DFT results

- La13Gd3O24 in P1: r2SCAN shifted to the HSE06 gap direct optical absorption onset E_onset at 1 μm⁻¹ 5.26 eV, computed energy difference ΔE (absorption onset minus band gap) 0.21 eV, direct optical absorption onset E_onset at 10 μm⁻¹ 5.72 eV, direct contribution to the absorption coefficient at 589 nm 0.00 per μm, ideal solar cell efficiency for a 0.5 μm thick absorber with direct absorption only 0.0 %
- CsAgTiF6 in P312: r2SCAN shifted to the HSE06 gap direct optical absorption onset E_onset at 1 μm⁻¹ 4.69 eV, computed energy difference ΔE (absorption onset minus band gap) 0.00 eV, direct optical absorption onset E_onset at 10 μm⁻¹ 4.78 eV, direct contribution to the absorption coefficient at 589 nm 0.00 per μm, ideal solar cell efficiency for a 0.5 μm thick absorber with direct absorption only 0.0 %
- C14H11ClN2O in P-1: r2SCAN+rVV10 shifted to the HSE06 gap direct optical absorption onset E_onset at 1 μm⁻¹ 4.04 eV, computed energy difference ΔE (absorption onset minus band gap) 0.02 eV, direct optical absorption onset E_onset at 10 μm⁻¹ 4.06 eV, direct contribution to the absorption coefficient at 589 nm 0.00 per μm, ideal solar cell efficiency for a 0.5 μm thick absorber with direct absorption only 0.0 %
- SrNb2V2O11 in R-3m: r2SCAN shifted to the HSE06 gap direct optical absorption onset E_onset at 1 μm⁻¹ 3.92 eV, computed energy difference ΔE (absorption onset minus band gap) 0.34 eV, direct optical absorption onset E_onset at 10 μm⁻¹ 4.33 eV, direct contribution to the absorption coefficient at 589 nm 0.00 per μm, ideal solar cell efficiency for a 0.5 μm thick absorber with direct absorption only 0.3 %